Computed values

Q: What does r2SCAN+rVV10 give for glassy zirconium barium hafnium oxide (Ba/(Zr+Ba+Hf) = 0.33, Hf/(Zr+Ba+Hf) = 0.15) (remark: a learned potential made the glass)?
A: The amorphous limit of thermal conductivity (Cahill–Pohl) at 300 K is 0.77 W/m-K, the Cahill minimum lattice thermal conductivity κ<sub>min</sub> at high temperature is 0.84 W/m-K, the longitudinal sound velocity is 4.61 km s⁻¹ and the transverse sound velocity is 2.38 km s⁻¹.

Task: estimate the r2SCAN result for orthorhombic Mo<sub>2</sub>RuNiSi<sub>2</sub> [#46].
Answer: formation energy per atom -0.1 eV atom⁻¹

Task: estimate the r2SCAN shifted to the HSE06 gap+SOC result for tetragonal Li<sub>2</sub>ZnAt<sub>4</sub> [#121].
Answer: calculated onset energy in excess of the band gap E<sub>g</sub> 0.03 eV, direct-transition absorption onset at α = 10 × 10⁴ cm⁻¹ 3.27 eV, direct optical absorption coefficient α at λ = 589 nm 0.00 per μm and ideal solar cell efficiency η (thickness L = 0.5 μm, direct absorption) 13.5 %

Q: What does DD-r2SCANH give for orthorhombic CaMg<sub>3</sub>C<sub>8</sub> [#71]?
A: The calculated electronic band gap is 4.4 eV.

Task: estimate the r2SCAN result for monoclinic Ba<sub>2</sub>Ca(HPO<sub>4</sub>)<sub>2</sub>(H<sub>2</sub>PO<sub>4</sub>)<sub>2</sub> [#14].
Answer: bulk modulus 57 GPa

Task: estimate the SevenNet-l3i5 (machine-learned potential) result for orthorhombic Ca<sub>2</sub>Y<sub>4</sub>Au<sub>4</sub>ZnAgIn<sub>6</sub> [#44].
Answer: formation energy per atom -0.7 eV atom⁻¹

Q: What does r2SCAN give for trigonal LaYCu<sub>2</sub>Ge<sub>2</sub> [#164]?
A: The shear modulus G is 56.7 GPa, the E is 141 GPa, the Poisson ratio (ν) is 0.24, the density ρ is 6.75 g/cm^3, the bulk modulus under hydrostatic loading is 87.7 GPa and the universal elastic anisotropy index is 0.39.

Q: What does PBEsol give for tetragonal ScPt<sub>2</sub>Zn [#139]?
A: The frequency of the lowest Γ-point optical mode (negative values denote imaginary frequencies) is 102.8 cm-1, the ρ<sub>ph</sub>(300 K) in the ab plane is 18.49 μΩ·cm, the phonon contribution to the c-axis resistivity at 300 K is 3.248 μΩ·cm, the EPC constant λ is 0.178 and the electron mean free path λ (300 K) is 18.49 nm.